Simulation summary

With vdW-DF, we obtain for AlMg$_2$O$_4$ (space group I4/mmm) (remark: doubtful: it includes the strain energy of another functional's geometry) a ΔH$_f$ of -2.50 eV per atom.
Calculations on BaHOBr (space group P63mc) with vdW-DF2 (remark: without LO-TO splitting) yield a highest optical phonon frequency at Γ of 3458 cm^-1.
With DFT-r2SCAN, we obtain for Nb3VAu2 (space group Pm) a V/N of 16.9 Å³/atom.
Calculations on the (101) surface of Zn2SnSiAs4 (space group I-4) (ending in half a plane of Zn over As) with DFT-r2SCAN yield a mean E$_{surf}$ of 0.83 J/m² and a mean tensile surface stress averaged over in-plane directions of 0.7 N/m.
Calculations on Ba$_{13}$Mg$_2$ (space group P$\bar{1}$) with DFT-r2SCAN yield a principal EFG component V$_{zz}$ at the Mg site of 0.47 ×10²¹ V/m², an asymmetry parameter of the electric field gradient at Mg of 0.89, a Mg NQCC (absolute value) of 2.24 MHz and a position of the highest-frequency peak in the magnesium NQR spectrum of 0.603 MHz.
With r2SCAN + spin-orbit coupling, we obtain for Ca$_2$N$_3$Nb (space group C2/c) a number density of carriers of each sign without doping at 900 K of 1.1e+16 cm⁻³.
With DFT-r2SCAN, we obtain for ErGa$_2$Ni (space group Cmcm) a ΔH$_f$ of -0.71 eV per atom.
Calculations on B$_2$CaMnO$_5$ (space group P2$_1$/c) with r2SCAN+U yield a conduction-band effective mass along b of 0.50 m0, an electron mass 8° off the c-axis of 0.53 m0 and a m$_e$* at 8° from the (100) plane normal of 0.62 m0.
Calculations on Sr2Mg6Ag3 (space group P-62m) with DFT-r2SCAN yield a plasma frequency ω$_p$ of 5.06 eV, a √⟨v_F²⟩ of 6.81 ×10⁵ m/s, a product of electrical resistivity ρ and carrier mean free path λ of 13.9 ×10⁻¹⁶ Ω m², a smallest intraband plasma frequency of 4.67 eV, a ħω_p (max) of 5.76 eV and a figure of merit ρλ along the optimal transport axis of 11.1 ×10⁻¹⁶ Ω m².
Calculations on Co$_5$Ni$_5$Y$_2$ (space group Pmmm) with DFT-r2SCAN yield a plasma frequency ω$_p$ of 3.84 eV, a √⟨v_F²⟩ of 3.43 ×10⁵ m/s, a product of electrical resistivity ρ and carrier mean free path λ of 15.1 ×10⁻¹⁶ Ω m², a smallest intraband plasma frequency of 3.39 eV, a ħω_p (max) of 4.15 eV and a figure of merit ρλ along the optimal transport axis of 12.9 ×10⁻¹⁶ Ω m².
Calculations on Im-3m Cs(111) on P63/mmc SrAgP(0001) with r2SCAN+rVV10 with HSE06 band edges (remark: this method failed a lab check: a barrier's change between two metals on one substrate) yield a Schottky barrier Φ$_n$ of 0.809 eV and a Schottky barrier Φ$_p$ of 0.134 eV.
Calculations on holes in As$_2$CaMg$_2$ (space group P$\bar{3}$m1) with r2SCAN + spin-orbit coupling yield a Seebeck coefficient at 600 K and a carrier concentration of 1e+18 cm⁻³ of 536 μV K⁻¹, a Seebeck coefficient at 600 K and a carrier concentration of 1e+19 cm⁻³ of 342 μV K⁻¹, a Seebeck coefficient at 600 K and a carrier concentration of 1e+20 cm⁻³ of 177 μV K⁻¹ and a Seebeck coefficient at 600 K and a carrier concentration of 1e+21 cm⁻³ of 80 μV K⁻¹.
Calculations on Br$_2$Cl$_2$CrRb$_2$ (space group Cmce) with r2SCAN+U+rVV10 yield a V/N of 30.3 Å³/atom.
Calculations on HfTi2InB (space group P4/mmm) with DFT (LDA) yield a density of states within about 0.2 eV of the Fermi energy of 0.709 states/eV per atom.
Calculations on holes in SrCl$_2$·2H$_2$O (space group C2/c) with HSE06 + spin-orbit coupling yield a Seebeck coefficient at 900 K and a carrier concentration of 1e+18 cm⁻³ of 772 μV K⁻¹, a Seebeck coefficient at 900 K and a carrier concentration of 1e+19 cm⁻³ of 573 μV K⁻¹, a Seebeck coefficient at 900 K and a carrier concentration of 1e+20 cm⁻³ of 376 μV K⁻¹ and a Seebeck coefficient at 900 K and a carrier concentration of 1e+21 cm⁻³ of 181 μV K⁻¹.
Calculations on Ba$_3$Cu$_2$F$_2$O$_4$ (space group I4/mmm) with DFT-r2SCAN yield a magnetic transition temperature (MFA) of 336 K, a Curie–Weiss θ of -313 K, a spin-wave bandwidth of 503 meV and a maximum magnon velocity of 130 km/s.